First-principles data

r2SCAN meta-GGA predicts that HMn2Zn in I-4m2, no. 119 has a magnetization M of 1.76 μ_B/atom.
DFT (PBEsol) predicts that 3C-SiC in F-43m has an a-axis length of 4.364 angstrom, a density ρ of 3.203 g/cm3, an average nearest-neighbor distance of 1.890 angstrom, a minimum first-shell coordination distance d_min of C of 1.890 angstrom and a longest C–neighbour distance in the first coordination sphere of 1.890 angstrom. Measurements on it find a = 4.35 Å (fcc) and a density of 3.21 g/cm³ (3C).
r2SCAN meta-GGA predicts that B2CeIr2 in Fddd, no. 70 (remark: the magnetic order is undecided) has a maximum local magnetic moment of 0.96 μB, a saturation magnetization of 0.17 T, a magnitude of the spin polarisation P at the Fermi energy of 29 % and a magnetic energy difference ΔE = E_other − EFM (lowest-energy other order) of 0.0 meV per magnetic atom.
r2SCAN meta-GGA predicts that AuRb2Sn in P-4m2, no. 115 has an E_f of -0.32 eV per atom.
r²SCAN, static, by perturbation theory gives FISn in Ama2, no. 40 a static powder d_eff of 26.71 pm/V and a static SHG d_max (parallel polarizations) of 53.75 pm/V.
r2SCAN meta-GGA gives HfIr3 in Pm-3m (+2.4% biaxial strain in the (001) plane) a frequency of the lowest Γ-point optical mode (negative values denote imaginary frequencies) of 119.4 cm^-1.
DFT (PBEsol) predicts that zinc blende Sn0.5Ge0.5 (remark: without LO-TO splitting) has a highest Γ-point phonon frequency of 228 cm^-1.
r2SCAN meta-GGA predicts that TaPdSi in Pnma has a root-mean-square band velocity at EF of 2.90 10⁵ m/s and a maximum-to-minimum plasma frequency ratio of 1.18.